Simulation summary

| Formula | Symmetry | Case | Functional | Remark | Result |
|---|---|---|---|---|---|
| Ga2Ca2Se2S3 | P-3m1, No. 164 | mobile electrons | HSE06 + spin-orbit coupling | - | thermopower S with 1e+18 carriers/cm³ at 600 K -396 uV/K; thermopower S with 1e+19 carriers/cm³ at 600 K -207 uV/K; thermopower S with 1e+20 carriers/cm³ at 600 K -54 uV/K |
| InAgS2 | R-3m, No. 166 | mobile electrons | r2SCAN + spin-orbit coupling | The undoped crystal's own electrons and holes change the coefficient by 10 μV/K or more up to 10¹⁹ per cm³ at 600 K and up to 10²⁰ at 900 K, and the second set's often at heavier doping and lower temperature too. Those values hang on the gap, and on giving electrons and holes the same relaxation time. r2SCAN usually makes a gap too narrow. HSE06 gives these bands a gap of 0.90 eV | thermopower S with 1e+18 carriers/cm³ at 600 K -62 uV/K; thermopower S with 1e+19 carriers/cm³ at 600 K -259 uV/K; thermopower S with 1e+20 carriers/cm³ at 600 K -169 uV/K; thermopower S with 1e+21 carriers/cm³ at 600 K -42 uV/K |
| PdPrP | P63/mmc, No. 194 | mobile electrons | DFT-HSE06 | - | thermopower S with 1e+18 carriers/cm³ at 600 K -15 uV/K; thermopower S with 1e+19 carriers/cm³ at 600 K -15 uV/K; thermopower S with 1e+20 carriers/cm³ at 600 K -15 uV/K; thermopower S with 1e+21 carriers/cm³ at 600 K -21 uV/K |
| BiSiSe3 | R-3, No. 148 | mobile electrons | HSE06 + spin-orbit coupling | - | thermopower S with 1e+18 carriers/cm³ at 600 K -423 uV/K; thermopower S with 1e+19 carriers/cm³ at 600 K -237 uV/K; thermopower S with 1e+20 carriers/cm³ at 600 K -109 uV/K; thermopower S with 1e+21 carriers/cm³ at 600 K -68 uV/K |
| Ag2SnSiS4 | Pmn21 | holes | r2SCAN + spin-orbit coupling | - | thermopower S with 1e+18 carriers/cm³ at 600 K 690 uV/K; thermopower S with 1e+19 carriers/cm³ at 600 K 491 uV/K; thermopower S with 1e+20 carriers/cm³ at 600 K 295 uV/K; thermopower S with 1e+21 carriers/cm³ at 600 K 112 uV/K |
| SrSiN2 | P21/c, No. 14 | mobile electrons | HSE06 + spin-orbit coupling | - | thermopower S with 1e+18 carriers/cm³ at 600 K -493 uV/K; thermopower S with 1e+19 carriers/cm³ at 600 K -300 uV/K; thermopower S with 1e+20 carriers/cm³ at 600 K -147 uV/K; thermopower S with 1e+21 carriers/cm³ at 600 K -81 uV/K |
| Al10PtBa3O20 | C2/m, No. 12 | hole transport | r2SCAN + spin-orbit coupling | - | thermopower S with 1e+18 carriers/cm³ at 600 K 701 uV/K; thermopower S with 1e+19 carriers/cm³ at 600 K 502 uV/K; thermopower S with 1e+20 carriers/cm³ at 600 K 302 uV/K; thermopower S with 1e+21 carriers/cm³ at 600 K 83 uV/K |
| TiSnF6 | C2/c | electrons | r2SCAN + spin-orbit coupling | The electrons are so heavy that they may hop rather than move in bands, which the calculation assumes | thermopower S with 1e+18 carriers/cm³ at 600 K -849 uV/K; thermopower S with 1e+19 carriers/cm³ at 600 K -650 uV/K; thermopower S with 1e+20 carriers/cm³ at 600 K -452 uV/K; thermopower S with 1e+21 carriers/cm³ at 600 K -254 uV/K |
| AlBa3P3 | Cmce, No. 64 | hole transport | r2SCAN + spin-orbit coupling | The undoped crystal's own electrons and holes change the coefficient by 10 μV/K or more up to 10¹⁸ per cm³ at 900 K, and the second set's often at heavier doping and lower temperature too. Those values hang on the gap, and on giving electrons and holes the same relaxation time. r2SCAN usually makes a gap too narrow. HSE06 gives these bands a gap of 1.31 eV | thermopower S with 1e+18 carriers/cm³ at 600 K 674 uV/K; thermopower S with 1e+19 carriers/cm³ at 600 K 476 uV/K; thermopower S with 1e+20 carriers/cm³ at 600 K 281 uV/K; thermopower S with 1e+21 carriers/cm³ at 600 K 109 uV/K |
| ordered Mg0.5Cd0.5Se | P-4m2, No. 115 | hole transport | r2SCAN + spin-orbit coupling | - | thermopower S with 1e+18 carriers/cm³ at 600 K 661 uV/K; thermopower S with 1e+19 carriers/cm³ at 600 K 464 uV/K; thermopower S with 1e+20 carriers/cm³ at 600 K 274 uV/K; thermopower S with 1e+21 carriers/cm³ at 600 K 121 uV/K |
| SrGeO3 | P-1, No. 2 | mobile electrons | DFT-HSE06 | - | thermopower S with 1e+18 carriers/cm³ at 600 K -473 uV/K; thermopower S with 1e+19 carriers/cm³ at 600 K -278 uV/K; thermopower S with 1e+20 carriers/cm³ at 600 K -111 uV/K |
| BaCaAs2 | P-6m2 | holes | r2SCAN + spin-orbit coupling | The undoped crystal's own electrons and holes change the coefficient by 10 μV/K or more up to 10¹⁸ per cm³ at 300 K, up to 10¹⁹ at 600 K and up to 10²⁰ at 900 K, and the second set's often at heavier doping and lower temperature too. Those values, of which some even have their sign reversed, hang on the gap, and on giving electrons and holes the same relaxation time. r2SCAN usually makes a gap too narrow. HSE06 gives these bands a gap of 0.44 eV | thermopower S with 1e+18 carriers/cm³ at 600 K -123 uV/K; thermopower S with 1e+19 carriers/cm³ at 600 K 27 uV/K; thermopower S with 1e+20 carriers/cm³ at 600 K 176 uV/K; thermopower S with 1e+21 carriers/cm³ at 600 K 84 uV/K |
| ordered GeSe0.8S0.2 | C2/m, No. 12 | mobile electrons | HSE06 + spin-orbit coupling | - | thermopower S with 1e+18 carriers/cm³ at 600 K 26 uV/K; thermopower S with 1e+19 carriers/cm³ at 600 K -247 uV/K; thermopower S with 1e+20 carriers/cm³ at 600 K -157 uV/K; thermopower S with 1e+21 carriers/cm³ at 600 K -69 uV/K |
| Sr6Y2Al4O15 | C2 | electrons | HSE06 + spin-orbit coupling | - | thermopower S with 1e+18 carriers/cm³ at 600 K -473 uV/K; thermopower S with 1e+19 carriers/cm³ at 600 K -278 uV/K; thermopower S with 1e+20 carriers/cm³ at 600 K -110 uV/K |
| Hg3TeSe2 | Cc | electrons | r2SCAN + spin-orbit coupling | The undoped crystal's own electrons and holes change the coefficient by 10 μV/K or more up to 10¹⁸ per cm³ at 300 K, up to 10¹⁹ at 600 K and up to 10¹⁹ at 900 K, and the second set's often at heavier doping and lower temperature too. Those values hang on the gap, and on giving electrons and holes the same relaxation time. r2SCAN can close a real gap. HSE06 gives these bands a gap of 0.01 eV | thermopower S with 1e+18 carriers/cm³ at 600 K -55 uV/K; thermopower S with 1e+19 carriers/cm³ at 600 K -84 uV/K; thermopower S with 1e+20 carriers/cm³ at 600 K -49 uV/K |
| Y2TeO6 | P212121 | electrons | r2SCAN + spin-orbit coupling | - | thermopower S with 1e+18 carriers/cm³ at 600 K -521 uV/K; thermopower S with 1e+19 carriers/cm³ at 600 K -325 uV/K; thermopower S with 1e+20 carriers/cm³ at 600 K -146 uV/K |
| HfSiSe | P4/nmm, No. 129 | mobile electrons | r2SCAN + spin-orbit coupling | The undoped crystal's own electrons and holes change the coefficient by 10 μV/K or more up to 10²¹ per cm³ at 300 K, up to 10²¹ at 600 K and up to 10²¹ at 900 K, and the second set's often at heavier doping and lower temperature too. Those values hang on the overlap, and on giving electrons and holes the same relaxation time. r2SCAN can close a real gap. HSE06 gives these bands no gap | thermopower S with 1e+18 carriers/cm³ at 600 K -5 uV/K; thermopower S with 1e+19 carriers/cm³ at 600 K -5 uV/K; thermopower S with 1e+20 carriers/cm³ at 600 K -5 uV/K |
| Sr2B2O5 | P21/c, No. 14 | mobile electrons | r2SCAN + spin-orbit coupling | - | thermopower S with 1e+18 carriers/cm³ at 600 K -496 uV/K; thermopower S with 1e+19 carriers/cm³ at 600 K -300 uV/K; thermopower S with 1e+20 carriers/cm³ at 600 K -126 uV/K |
| V2ZrO7 | Pa-3, No. 205 | hole transport | r2SCAN + spin-orbit coupling | The holes are so heavy that they may hop rather than move in bands, which the calculation assumes | thermopower S with 1e+18 carriers/cm³ at 600 K 809 uV/K; thermopower S with 1e+19 carriers/cm³ at 600 K 610 uV/K; thermopower S with 1e+20 carriers/cm³ at 600 K 412 uV/K; thermopower S with 1e+21 carriers/cm³ at 600 K 209 uV/K |
| ordered Mg0.25Hg0.75Se | I-42m, No. 121 | mobile electrons | HSE06 + spin-orbit coupling | - | thermopower S with 1e+18 carriers/cm³ at 600 K -261 uV/K; thermopower S with 1e+19 carriers/cm³ at 600 K -106 uV/K |
| ZnK4P2 | R-3m, No. 166 | hole transport | HSE06 + spin-orbit coupling | - | thermopower S with 1e+18 carriers/cm³ at 600 K 803 uV/K; thermopower S with 1e+19 carriers/cm³ at 600 K 605 uV/K; thermopower S with 1e+20 carriers/cm³ at 600 K 406 uV/K; thermopower S with 1e+21 carriers/cm³ at 600 K 206 uV/K |
| PdHg2Tl2Cl8 | C2/m, No. 12 | mobile electrons | HSE06 + spin-orbit coupling | - | thermopower S with 1e+18 carriers/cm³ at 600 K -726 uV/K; thermopower S with 1e+19 carriers/cm³ at 600 K -528 uV/K; thermopower S with 1e+20 carriers/cm³ at 600 K -328 uV/K; thermopower S with 1e+21 carriers/cm³ at 600 K -119 uV/K |
| V3ScO9 | C2/c, No. 15 | hole transport | HSE06 + spin-orbit coupling | The holes are so heavy that they may hop rather than move in bands, which the calculation assumes | thermopower S with 1e+18 carriers/cm³ at 600 K 811 uV/K; thermopower S with 1e+19 carriers/cm³ at 600 K 613 uV/K; thermopower S with 1e+20 carriers/cm³ at 600 K 414 uV/K; thermopower S with 1e+21 carriers/cm³ at 600 K 214 uV/K |
| AsSeS | P21, No. 4 | hole transport | HSE06 + spin-orbit coupling | - | thermopower S with 1e+18 carriers/cm³ at 600 K 645 uV/K; thermopower S with 1e+19 carriers/cm³ at 600 K 448 uV/K; thermopower S with 1e+20 carriers/cm³ at 600 K 260 uV/K; thermopower S with 1e+21 carriers/cm³ at 600 K 98 uV/K |
| HgCd4Se5 | R3m | holes | r2SCAN + spin-orbit coupling | The undoped crystal's own electrons and holes change the coefficient by 10 μV/K or more up to 10¹⁸ per cm³ at 600 K and up to 10¹⁹ at 900 K, and the second set's often at heavier doping and lower temperature too. Those values, of which some even have their sign reversed, hang on the gap, and on giving electrons and holes the same relaxation time. r2SCAN usually makes a gap too narrow. HSE06 gives these bands a gap of 0.86 eV | thermopower S with 1e+18 carriers/cm³ at 600 K 320 uV/K; thermopower S with 1e+19 carriers/cm³ at 600 K 358 uV/K; thermopower S with 1e+20 carriers/cm³ at 600 K 185 uV/K; thermopower S with 1e+21 carriers/cm³ at 600 K 78 uV/K |
| ordered Cd0.6Zn0.4Te0.2Se0.8 | Imm2, No. 44 | mobile electrons | r2SCAN + spin-orbit coupling | - | thermopower S with 1e+18 carriers/cm³ at 600 K -299 uV/K; thermopower S with 1e+19 carriers/cm³ at 600 K -129 uV/K |
| ZnMg2CaF8 | Cmmm, No. 65 | mobile electrons | r2SCAN + spin-orbit coupling | - | thermopower S with 1e+18 carriers/cm³ at 600 K -509 uV/K; thermopower S with 1e+19 carriers/cm³ at 600 K -313 uV/K; thermopower S with 1e+20 carriers/cm³ at 600 K -135 uV/K |
| AlLi3N2 | Ia-3, No. 206 | mobile electrons | HSE06 + spin-orbit coupling | - | thermopower S with 1e+18 carriers/cm³ at 600 K -558 uV/K; thermopower S with 1e+19 carriers/cm³ at 600 K -361 uV/K; thermopower S with 1e+20 carriers/cm³ at 600 K -176 uV/K; thermopower S with 1e+21 carriers/cm³ at 600 K -51 uV/K |
| As2Se3 | P-1, No. 2 | mobile electrons | HSE06 + spin-orbit coupling | - | thermopower S with 1e+18 carriers/cm³ at 600 K -596 uV/K; thermopower S with 1e+19 carriers/cm³ at 600 K -398 uV/K; thermopower S with 1e+20 carriers/cm³ at 600 K -208 uV/K; thermopower S with 1e+21 carriers/cm³ at 600 K -56 uV/K |
| Bi2O2Te | I4/mmm, No. 139 | mobile electrons | HSE06 + spin-orbit coupling | - | thermopower S with 1e+18 carriers/cm³ at 600 K -16 uV/K; thermopower S with 1e+19 carriers/cm³ at 600 K -42 uV/K; thermopower S with 1e+20 carriers/cm³ at 600 K -108 uV/K |
| Ga2Zn2O5 | R3m, No. 160 | hole transport | r2SCAN + spin-orbit coupling | - | thermopower S with 1e+18 carriers/cm³ at 600 K 779 uV/K; thermopower S with 1e+19 carriers/cm³ at 600 K 581 uV/K; thermopower S with 1e+20 carriers/cm³ at 600 K 383 uV/K; thermopower S with 1e+21 carriers/cm³ at 600 K 188 uV/K |
| ZnHfO3 | R-3c | holes | r2SCAN + spin-orbit coupling | - | thermopower S with 1e+18 carriers/cm³ at 600 K 760 uV/K; thermopower S with 1e+19 carriers/cm³ at 600 K 562 uV/K; thermopower S with 1e+20 carriers/cm³ at 600 K 366 uV/K; thermopower S with 1e+21 carriers/cm³ at 600 K 190 uV/K |